DFT results

| formula | space group | case | functional | result |
|---|---|---|---|---|
| Ba9Ca17CrO27 | Cm, monoclinic | - | r2SCAN0 | ρ 4.69 g/cm^3; signed distance to the hull of all other phases (positive above) 111 meV atom⁻¹ |
| Lu2Co(SO4)2(TeO3)2 | P-1, triclinic | evaluated at temperature T = 300 K | r2SCAN+U | 100 × F_cubic/F_harmonic at classical thermal displacements 14; percent 4-phonon contribution to τ⁻¹ of heat-carrying phonons 14; wave-like tunneling share of κL in percent 11 |
| Zr2RuAl3 | R-3m | - | r²SCAN | volume-normalized absorption cross section of a small nanosphere in water (400–700 nm) 18 μm²/μm³; volume-normalized absorption cross section of a small nanosphere in water (700–1350 nm) 4.9 μm²/μm³ |
| KCoMnS3 | P21/m | - | HSE06 | computed Eg 0.61 eV |